ScAsRu2O6 (C2/m, #12); MACE-MPA-0 (machine-learned potential); unit cell volume 226.7 Å³; number of formula units Z 2
GaKGe (P63/mmc, #194); BEEF-vdW; cell volume 181.4 Å³; number of atoms in the cell 6
SnZnCu2S2Se2 (P1, #1); PBEsol; unit-cell volume (Z = 1) 168.3 Å³; volume per atom 21.04 Å³
Co2Mg2Si (P4/mbm, #127); SevenNet-l3i5 (machine-learned potential); unit cell volume 143.4 Å³; number of formula units Z 2; volume per atom 14.34 Å³
Os5Ta2SiB (Pmc21, #26); PBE; cell volume (18 atoms) 251.8 Å³
Sn2ScKO6 (Amm2, #38); MACE-MPA-0 (machine-learned potential); volume of the conventional unit cell (20 atoms) 277.1 Å³
AuCu2Sn (Ama2); SevenNet-l3i5 (machine-learned potential) (remark: doubtful: it relaxed to a cell whose proportions differ from the given one's by over 8%); volume of the conventional unit cell 269.2 Å³; number of atoms in the cell 16
Li6SbOF (F-43m, #216); r2SCAN+rVV10; unit cell volume 534.2 Å³; number of atoms in the cell 36